Calculated properties

r2SCAN+rVV10 predicts that amorphous Ta-doped ZrO<sub>2</sub> (11 cation % Ta) (remark: a learned potential made the glass) has a phonon entropy at 300 K of 2.26 k_B per atom and a zero-point vibrational energy of 68.9 meV/atom. r²SCAN gives TiNbCu<sub>2</sub>Si<sub>4</sub> [P4mm] an E_above_hull of 0.0 meV/atom, a cohesive energy per atom of 5.15 eV/atom, a DOS at E<sub>F</sub> of 0.18 per eV per atom, a Sommerfeld parameter γ from the bare DOS at E<sub>F</sub> of 3.44 mJ/(mol K²) and a theoretical density of 5.73 g/cm^3. r²SCAN predicts that Na<sub>2</sub>Mg<sub>2</sub>RuH<sub>8</sub> [Pbam] has a heat capacity C<sub>v</sub> at 50 K of 30 J/(mol K), a heat capacity C<sub>v</sub> at 100 K of 78 J/(mol K), a heat capacity C<sub>v</sub> at 200 K of 135 J/(mol K), a heat capacity C<sub>v</sub> at 298 K of 176 J/(mol K), a heat capacity C<sub>v</sub> at 600 K of 247 J/(mol K) and a heat capacity C<sub>v</sub> at 1000 K of 287 J/(mol K). r²SCAN gives KPrO<sub>2</sub> [R-3m] a phonon entropy at 50 K of 9.2 J/(mol K), a phonon entropy at 100 K of 32.4 J/(mol K), a phonon entropy at 200 K of 76.8 J/(mol K), a phonon entropy at 298 K of 110.0 J/(mol K), a phonon entropy at 600 K of 175.6 J/(mol K) and a phonon entropy at 1000 K of 225.2 J/(mol K). r²SCAN predicts that Sc<sub>5</sub>Ni<sub>2</sub>Al<sub>4</sub> [Pbam] has an E_above_hull of 0.0 meV/atom, a cohesive energy per atom of 4.55 eV/atom, a DOS at E<sub>F</sub> of 0.60 per eV per atom, a Sommerfeld parameter γ from the bare DOS at E<sub>F</sub> of 15.4 mJ/(mol K²) and a theoretical density of 3.82 g/cm^3. r²SCAN predicts that V<sub>3</sub>Mo [Fm-3m] has a lowest zone-center optical phonon frequency (negative if imaginary) of 228.5 cm^-1, a mean linear thermal expansivity at 300 K of 7.241 ppm/°C, a Grüneisen parameter at 300 K of 1.614, a heat capacity at constant pressure (300 K) of 96.44 J/(mol K) and an entropy at 298.15 K of 113.44 J/(mol K). r²SCAN gives LiNiUSe<sub>3</sub> [P2<sub>1</sub>/m] an E_above_hull of 46 meV/atom, a cohesive energy per atom of 4.38 eV/atom, a DOS at E<sub>F</sub> of 0.41 per eV per atom, a Sommerfeld parameter γ from the bare DOS at E<sub>F</sub> of 5.82 mJ/(mol K²), a theoretical density of 7.01 g/cm^3 and a formation energy E<sub>f</sub> calculated with spin–orbit coupling (SOC) of -1.171 eV/atom. PBEsol+DMFT gives Co<sub>2</sub>Pt<sub>4</sub>AuCu [P4mm] (ε<sub>biax</sub> = -3% in the (110) plane) a linear specific heat coefficient γ of 102.00 mJ/(mol K²).